First-principles data

compound & space group & system & method & remark & result \\
\hline
Hf₂Zr₃Zn₃ & Immm & - & r²SCAN & - & unscreened plasma frequency 1.99 eV; root-mean-square Fermi velocity 2.18 ×10⁵ m/s; product of electrical resistivity ρ and carrier mean free path λ 30.0 ×10⁻¹⁶ Ω m²; lowest Drude plasma frequency 1.79 eV; maximum plasma frequency 2.16 eV; best-axis ρλ 25.2 ×10⁻¹⁶ Ω m² \\
half-Heusler HfCoSb & F4̄3m & Se-for-Sb substitution (SeSb), in the growth regime where the defect forms most readily & r2SCAN with HSE06 band edges & further charges may be stable & E_form at the VBM (q = +1) 0.35 eV; E_form at the VBM (q = 0) 1.79 eV \\